Computed values

V3Ni (Pm-3n, No. 223) | DFT-r2SCAN | majority-minus-minority spin polarisation of the current 0.00 % | minimum directional plasma frequency 2.52 eV | highest Drude plasma frequency along any direction 2.52 eV | ρλ 17.0 10⁻¹⁶ Ω m² | best-axis ρλ product 17.0 10⁻¹⁶ Ω m² | resistivity scaling figure of merit ρ0 × λ (worst axis) 17.0 10⁻¹⁶ Ω m²
Mn3Au4 (I4/mmm), (110) surface, 4.7 Å film | DFT-PBEsol (remark: not the ground state) | net magnetization 1.81 Bohr magnetons per atom
HgGa2SeS3 (P1, No. 1) | DFT-r2SCAN | me* at 11° from [1−10] 0.18 m₀ | me* at 14° from [110] 0.19 m₀ | me* (9° from c*) 0.27 m₀
CaFeRuSi2 (I-4m2, No. 119) | DFT-r2SCAN | rigidity modulus 68.4 GPa | E 173 GPa | Poisson's ratio σ 0.26 | mass density 5.17 g cm⁻³ | bulk modulus under hydrostatic loading 121 GPa | universal anisotropy factor AU 0.23
K3UO4 (P2/c) | r2SCAN+U | electron effective mass at 2° from the c axis 5.4 m₀
TiO2-terminated SrTiO3 (001) with a Re (0001) overlayer | r2SCAN+rVV10 | interface distance d_int 1.83 Å
Ca4VF10 (C2/m, No. 12) | r2SCAN+U | ΔE_hull 50 meV atom⁻¹ | mass density 3.41 g cm⁻³
PtAg2Sn4 (C2/m) | r2SCAN+SOC | N(E) within ~0.2 eV of EF 0.291 states/eV per atom
KNa2TaO4 (I-42m, No. 121) | DFT-r2SCAN | in-plane electron effective mass m*ab 0.58 m₀ | electron m* (∥ c) 0.64 m₀
K2AgRhH6 (P-3m1), on the lattice of Rb2AgRhH6 | evGW0@r2SCAN | computed electronic band gap 4.48 eV
AgCu2O4 (I41/a) | DFT-r2SCAN | zz component of the O electric-field-gradient tensor in its principal axis system -12.8 ×10²¹ V/m² | EFG asymmetry (O) 0.10 | magnitude of e²qQ/h at the O site 7.91 MHz | highest O NQR frequency 2.37 MHz
SnPbSi (P-3m1, No. 164) | MACE-MPA-0 (machine-learned potential) | atomic volume 31.5 A^3/atom